When a Ta-for-Pb substitution in galena (PbS) (substituted fraction x = 1/16) is calculated with DFT-r2SCAN, the substitution energy is 2.03 eV. We ran r²SCAN+U on rhombohedral Sr₂PdPuO₆ [R3̄, #148] and found that its formation energy is -2.57 eV per atom.